According to PET-OMat-S (machine-learned potential), tetragonal IrRhCo2 in I-4m2 has a volume of the conventional unit cell (Z = 2) of 99.96 Å³.
According to r2SCAN meta-GGA, LiBi(BO3)2 in R-3 has a cell volume V (hexagonal axes) of 305.7 Å³ and a number of atoms in the cell of 30.